Q: What does DFT-r2SCAN give for Sc3Tl2CsF12 [R-3m, rhombohedral]?
A: The Sc-site Vzz is -3.84 ×10²¹ V/m², the EFG asymmetry parameter η at the Sc site is 0.35, the modulus of the scandium nuclear quadrupole coupling e²Qq/h is 20.4 MHz and the highest-frequency Sc NQR line is 4.32 MHz.

Task: estimate the DFT-r2SCAN result for Ta4FeAs [P4/mcc].
Answer: total DOS at the Fermi energy calculated with SOC 0.57 per eV per atom